UPO5H (space group #64) by hybrid DFT (HSE06) → largest unsigned sphere-projected magnetic moment among uranium sites 1.70 Bohr magnetons
Sr5Bi2As (space group Pnma) by r2SCAN+rVV10 → electron population outside the atomic regions per formula unit 0.30
cubic Cu (110) on top of rhombohedral LaCuO2 (01-12) by r2SCAN+rVV10 → shortest interfacial contact distance 1.98 Å, interface dipole potential 1.35 eV
HfV6P4 (space group P-6m2) by DFT (r2SCAN) → absorption cross section per unit volume of a small sphere in water from 400 to 700 nm 13 μm²/μm³, absorption cross section per unit volume of a small sphere in water from 700 to 1350 nm 4.4 μm²/μm³
SnGa4Zn3La2 (space group #21), Li substituting for Ga (Li_Ga) (site 2 of 3), 1-in-12 replacement by DFT (r2SCAN) → substitution energy 0.3 eV
AuRh2Y4 (space group #166) by DFT (r2SCAN) → number of 4d electrons per yttrium atom in filled states 2.0, band center ε_4d − E_F of occupied Y states -2.15 eV, number of 4d electrons per rhodium atom in filled states 8.4, band center ε_4d − E_F of occupied Rh states -2.51 eV, number of 5d electrons per gold atom in filled states 9.5, band center ε_5d − E_F of occupied Au states -5.42 eV
CrNaP2O7 (space group #14) by r2SCAN+U → number of 3d electrons per chromium atom in filled states 4.0, occupied Cr 3d band center relative to the valence band maximum -2.18 eV, number of 3p electrons per phosphorus atom in filled states 1.1, occupied P 3p band center relative to the valence band maximum -5.96 eV, number of 2p electrons per oxygen atom in filled states 5.0, occupied O 2p band center relative to the valence band maximum -3.63 eV
Ga2Ag3Ca (space group #65) by DFT (r2SCAN) → optical reflectivity R at 450 nm 60 %, optical reflectivity R at 550 nm 59 %, optical reflectivity R at 633 nm 64 %, optical reflectivity R at 650 nm 64 %